DFT results

## LaCo<sub>2</sub>In<sub>2</sub>B (P4/mmm)
SOGGA results
formation energy: -0.25 eV per atom

## Nb<sub>2</sub>CoP (P2<sub>1</sub>/m)
r²SCAN results
states at the Fermi level per eV per atom of its element (Nb 4d): 0.55
states at the Fermi level per eV per atom of its element (Co 3d): 0.80
states at the Fermi level per eV per atom of its element (P 3p): 0.082

## Ba4Au (Pm-3m)
r²SCAN results
mean Bader charge (Ba): 0.45 e
mean Bader charge (Au): -1.79 e

## Sr<sub>4</sub>Bi<sub>2</sub>N (I4/mmm)
r²SCAN+rVV10 results
shear modulus: 20.9 GPa
Young's modulus: 53.5 GPa
Poisson ratio: 0.28
density: 5.82 g/cm³
hydrostatic bulk modulus: 40.5 GPa
universal anisotropy index: 0.50

## KBa<sub>4</sub>O<sub>5</sub> (Immm), wavelength: 633, thickness: 10
GGA-PBEsol results
least plasma energy over polarisations: 0.92 eV
ratio of the second-greatest to the greatest of the three principal plasma energies: 0.95
width of the clear window above the lowest plasmon: 2.78 eV
reflectance at 633 nm: 6 %
plasmonic quality −ε1/ε2 at 633 nm: 0.00
lightness L*: 33

## InPSe₂S₂ (C2/m)
r²SCAN+rVV10 results
volume: 24.6 Å³ per atom

## LiNiSi<sub>4</sub>O<sub>10</sub> (P2/c)
r²SCAN+U results
mean Bader basin volume (Li): 3.0 Å³
mean Bader basin volume (Ni): 9.6 Å³
mean Bader basin volume (Si): 2.7 Å³
mean Bader basin volume (O): 18.8 Å³

## Mn<sub>3</sub>Rh<sub>4</sub>Ge (I4/mmm)
r²SCAN results
formation energy: -0.54 eV per atom

## SrCeSiO<sub>5</sub> (C2/c)
r²SCAN results
energy above hull: 99 meV/atom
cohesive energy: 6.42 eV/atom
density: 4.69 g/cm³

## monoclinic Li<sub>2</sub>Co(SO<sub>4</sub>)<sub>2</sub>, temperature: 600 K
r²SCAN+U results
frequency below which heat is carried (50%): 66 cm-1
frequency below which heat is carried (90%): 183 cm-1

## AgSn<sub>2</sub> (I4/mcm)
r²SCAN results
resistivity times mean free path along worst axis: 11.6 ×10⁻¹⁶ Ω m²

## chalcopyrite CuAlS2 (I-42d), -1.5% biaxial strain in the (110) plane
HISS results
lowest optical phonon at the zone centre (negative if imaginary): 81.49 cm⁻¹

## HfTiSi<sub>2</sub>S<sub>8</sub> (I-4m2)
r²SCAN0 results
calculated band gap: 2.70 eV

## VMoSe4 (P-6m2)
r²SCAN+rVV10 results
electrons per atom (filled shells, V 3d): 3.8
band centre from the valence band top (filled shells, V 3d): -2.41 eV
electrons per atom (filled shells, Mo 4d): 5.2
band centre from the valence band top (filled shells, Mo 4d): -2.86 eV
electrons per atom (filled shells, Se 4p): 4.3
band centre from the valence band top (filled shells, Se 4p): -3.32 eV

## K<sub>2</sub>AgF<sub>3</sub> (P-3m1)
GGA-PBEsol results
mean electron effective mass: 0.67 electron masses

## olivine-type NaTbGeO<sub>4</sub>, temperature: 300 K
r²SCAN results
frequency below which heat is carried in 100 nm grains (50%): 67 cm-1
frequency below which heat is carried in 100 nm grains (90%): 176 cm-1